[Boltzmann equation in r2SCAN, with S's mass set to 79] Ga2GeS (I-42d, No. 122), temperature: 300, mass of: S, mass: 79.0: directionally averaged κL at 300 K from the r2SCAN phonon BTE with one element's mass altered = 9.20 W m⁻¹ K⁻¹, phonon thermal conductivity κph in the highest-κ direction at 300 K, from the Boltzmann equation with r2SCAN and a modified mass for one element = 9.32 W m⁻¹ K⁻¹, lattice thermal conductivity along the least conductive direction at 300 K (BTE, r2SCAN, one element's atomic mass modified) = 8.95 W m⁻¹ K⁻¹, ratio of maximum to minimum directional lattice thermal conductivity at 300 K from the Boltzmann transport equation with r2SCAN and an altered atomic mass for one element = 1.04, orientationally averaged lattice thermal conductivity κl at 300 K with monoisotopic elements and mass substitution on one species (Peierls–Boltzmann equation, r2SCAN) = 9.34 W m⁻¹ K⁻¹, mean fractional linewidth ⟨Γ/ω⟩ at T = 300 K from the phonon BTE (r2SCAN, one element assigned a different mass) = 1.36 %
[Boltzmann equation in r2SCAN, with S's mass set to 127.6] Cu2Ga2Te3S (C2, No. 5), temperature: 300, mass of: S, mass: 127.6: directionally averaged κL at 300 K from the r2SCAN phonon BTE with one element's mass altered = 7.76 W m⁻¹ K⁻¹, phonon thermal conductivity κph in the highest-κ direction at 300 K, from the Boltzmann equation with r2SCAN and a modified mass for one element = 8.23 W m⁻¹ K⁻¹, lattice thermal conductivity along the least conductive direction at 300 K (BTE, r2SCAN, one element's atomic mass modified) = 7.50 W m⁻¹ K⁻¹, ratio of maximum to minimum directional lattice thermal conductivity at 300 K from the Boltzmann transport equation with r2SCAN and an altered atomic mass for one element = 1.10, orientationally averaged lattice thermal conductivity κl at 300 K with monoisotopic elements and mass substitution on one species (Peierls–Boltzmann equation, r2SCAN) = 7.87 W m⁻¹ K⁻¹, mean fractional linewidth ⟨Γ/ω⟩ at T = 300 K from the phonon BTE (r2SCAN, one element assigned a different mass) = 1.33 %
[Boltzmann equation in r2SCAN, with Cu's mass set to 300] BaCu2SnSe4 (Ama2, No. 40), temperature: 300, mass of: Cu, mass: 300.0: directionally averaged κL at 300 K from the r2SCAN phonon BTE with one element's mass altered = 0.63 W m⁻¹ K⁻¹, phonon thermal conductivity κph in the highest-κ direction at 300 K, from the Boltzmann equation with r2SCAN and a modified mass for one element = 0.72 W m⁻¹ K⁻¹, lattice thermal conductivity along the least conductive direction at 300 K (BTE, r2SCAN, one element's atomic mass modified) = 0.53 W m⁻¹ K⁻¹, ratio of maximum to minimum directional lattice thermal conductivity at 300 K from the Boltzmann transport equation with r2SCAN and an altered atomic mass for one element = 1.35, orientationally averaged lattice thermal conductivity κl at 300 K with monoisotopic elements and mass substitution on one species (Peierls–Boltzmann equation, r2SCAN) = 0.64 W m⁻¹ K⁻¹, mean fractional linewidth ⟨Γ/ω⟩ at T = 300 K from the phonon BTE (r2SCAN, one element assigned a different mass) = 4.45 %
[Boltzmann equation in r2SCAN, with Be's mass set to 65.4] ZnBeO2 (Pna21, No. 33), temperature: 300, mass of: Be, mass: 65.4: directionally averaged κL at 300 K from the r2SCAN phonon BTE with one element's mass altered = 25.41 W m⁻¹ K⁻¹, phonon thermal conductivity κph in the highest-κ direction at 300 K, from the Boltzmann equation with r2SCAN and a modified mass for one element = 27.68 W m⁻¹ K⁻¹, lattice thermal conductivity along the least conductive direction at 300 K (BTE, r2SCAN, one element's atomic mass modified) = 22.19 W m⁻¹ K⁻¹, ratio of maximum to minimum directional lattice thermal conductivity at 300 K from the Boltzmann transport equation with r2SCAN and an altered atomic mass for one element = 1.25, orientationally averaged lattice thermal conductivity κl at 300 K with monoisotopic elements and mass substitution on one species (Peierls–Boltzmann equation, r2SCAN) = 26.27 W m⁻¹ K⁻¹, mean fractional linewidth ⟨Γ/ω⟩ at T = 300 K from the phonon BTE (r2SCAN, one element assigned a different mass) = 1.20 %